Simulation summary

DFT-r2SCAN gives Pr3Si2S8Br (space group C2/c) an elastic stiffness C46 of -0.4 GPa. r2SCAN+D3(BJ) predicts that trigonal V2Pt3S5Se5 (space group P3m1) has a formation energy of -0.63 eV per atom.